Computed values

LiBaB3S6 (Cc) by r2SCAN+rVV10 → cell volume V (44 atoms) 955.7 Å³, volume per atom 21.72 Å³
hexagonal RbTe (P6̄2m) by vdW-DF2 → cell volume (12 atoms) 611.3 Å³, volume per atom 50.94 Å³
cubic LiTl₂CoCl₆ (Fm3̄m) by r2SCAN+rVV10 → cell volume V (Z = 4) 882.4 Å³, volume per atom 22.06 Å³
Ta2Bi2O (P-421m) by r2SCAN+rVV10 → unit cell volume 1837 Å³, number of atoms in the cell 80
hexagonal HfCd₂ (P6₃/mmc) by DFT (PBE) → volume of the unit cell 253.9 Å³, number of atoms in the cell 12
orthorhombic BPC₂ (P222₁) by DFT (PBEsol) → unit cell volume (Z = 2) 65.66 Å³, volume per atom 8.208 Å³
marcasite-type RuAs₂ by DFT (PBEsol) → unit cell volume 99.43 Å³, number of atoms in the cell 6
tetragonal CuAl₅ (P4/mmm) by r2SCAN+rVV10 → unit-cell volume (6 atoms) 89.72 Å³
cubic Ca₃PF₃ (Pm3̄m) by SevenNet-0 (machine-learned potential) → unit cell volume (7 atoms) 151.7 Å³
HgSbAs (P3m1) by r2SCAN+rVV10 → cell volume V 77.07 Å³, number of formula units Z 1, volume per atom 25.69 Å³
SnBiSb (P4/nmm) by r2SCAN+rVV10 → cell volume V 181.8 Å³, number of atoms in the cell 6
ZrTiW (Imma) by DFT (r2SCAN) → unit cell volume (12 atoms) 223.3 Å³
Sc2CoSn6 (Cmmm) by DFT (r2SCAN) → cell volume V 401.4 Å³, number of formula units Z 2
tetragonal Rb₂NiF₅ (P4/mmm) by r2SCAN+U → volume of the conventional unit cell 143.8 Å³, number of atoms in the cell 8
tetragonal Mn₅Fe₂Ni₃ (P4/mmm) by DFT (PBEsol) → volume of the conventional unit cell (10 atoms) 113.3 Å³
spinel MnCr₂S₄ by DFT (PBEsol) → cell volume V (56 atoms) 958.2 Å³
tetragonal Na₂MgSnS₄ (I4̄2m) by DFT (r2SCAN) → unit-cell volume (16 atoms) 415.2 Å³, volume per atom 25.95 Å³
tetragonal Ga₂SeI₄ (I4/mmm) by DFT (PBEsol) → conventional cell volume 480.9 Å³, number of formula units Z 2
rutile PdO₂ by DFT (r2SCAN) → unit-cell volume 64.14 Å³, number of formula units Z 2
orthorhombic LuZrHgGa₂ (Cmmm) by DFT (PBE) → cell volume V (Z = 4) 408.8 Å³
Ni3Rh (Pm-3m) by PET-OMat-S (machine-learned potential) → volume of the unit cell (4 atoms) 46.97 Å³
orthorhombic HfMo₃C₄ (Cmmm) by r2SCAN-L → conventional cell volume 174.2 Å³, number of formula units Z 2
tetragonal YFe₈In₄ (I4/mmm) by DFT (r2SCAN) → unit cell volume (26 atoms) 421.5 Å³
hexagonal RbNaSeO₃ (P6₃mc) by DFT (PBE) → unit cell volume (Z = 2) 215.5 Å³
monoclinic C₁₀H₁₁N₃O₃ (Cc) by r2SCAN+rVV10 → cell volume 954.7 Å³, number of formula units Z 4
orthorhombic Pb₄GeSn₃ (Cmm2) by DFT (PBEsol) → cell volume V 581.7 Å³, number of formula units Z 2
cubic FeNi₃S₄ (P4̄3m) by BEEF-vdW → unit cell volume (Z = 1) 140.6 Å³, volume per atom 17.58 Å³
SrLi2O2 (I41/amd) by BEEF-vdW → cell volume V (Z = 4) 283.4 Å³
hexagonal HfPdGe (P6̄2m) by DFT (r2SCAN) → cell volume V 151.7 Å³, number of atoms in the cell 9
monoclinic Zr₅Sc₃Pb₈ (Cm) by PET-OMAD-S (machine-learned potential) → unit cell volume (Z = 2) 771.9 Å³, volume per atom 24.12 Å³
Sr2TiVO6 (P4/mmm) by SevenNet-l3i5 (machine-learned potential) → volume of the conventional unit cell 121.1 Å³, number of atoms in the cell 10, volume per atom 12.11 Å³
triclinic Ba₂TeSe₃ (P1) by r2SCAN+rVV10 → volume of the unit cell (6 atoms) 209.3 Å³